DFT results

Cu3H2Mo2O10 [P-1] was studied in r2SCAN+U, where its computed least direct gap equals 1.29 eV.

Within r2SCAN, CrRh4Zn3 [P4/mmm] is found to have a net magnetic moment of 0.00 μB per atom.

AgLa5Pt2 [I4/mcm] was studied in r2SCAN, where its shear modulus equals 7.5 GPa, its Young's modulus equals 21.4 GPa, its Poisson ratio equals 0.42, its density equals 8.45 g/cm³, its hydrostatic bulk modulus equals 44.4 GPa and its universal anisotropy index equals 0.55.

The V_H defect in TlHCO2 [Pnna] was studied in r2SCAN with HSE06 band edges, where its transition level above valence band (0/-1) equals 3.05 eV and its transition level below conduction band (0/-1) equals 1.36 eV.

Within r2SCAN+rVV10, recoil-free γ-ray resonance absorption by antimony-121 in Ba3Sb3Sc [P21/c] is found to have a mean isomer shift against InSb of 1.15 mm/s.

Ba2Zn2(PO4)2(TeO3) [P21/c] was studied in r2SCAN, where its electronic permittivity equals 3.06, its ionic permittivity equals 6.45, its refractive index equals 1.75, its birefringence equals 0.038, its reflectance below the gap equals 0.074 and its electronic polarisability equals 26.0 Å³ per formula unit.

Holes in Sc4Ti3O12 [P1] was studied in HSE06 + SOC, where its Seebeck coefficient at 300 K (doping 1e+18 per cm³) equals 700 μV/K, its Seebeck coefficient at 300 K (doping 1e+19 per cm³) equals 503 μV/K, its Seebeck coefficient at 300 K (doping 1e+20 per cm³) equals 315 μV/K and its Seebeck coefficient at 300 K (doping 1e+21 per cm³) equals 151 μV/K.

Within r2SCAN, LaZn3 [Pmmn] is found to have a resistivity at 300 K of 50.4 μΩ cm.